{"compound": "thallium(I) tetrafluoroborate", "space_group": "I4_1/amd", "method": "PBE", "cell volume V [Å³]": 398.2, "number of atoms in the cell": 24, "volume per atom [Å³]": 16.59}